Simulation summary

Formula & Symmetry & Theory & Result \\
\hline
Mo2SSe3 & Pmn21 & r²SCAN+rVV10+SOC & unit cell volume 240.2 Å³; number of atoms in the cell 12 \\
CaNiRuGe2 & I-4m2 & r²SCAN+rVV10 & cell volume 169.2 Å³; number of atoms in the cell 10 \\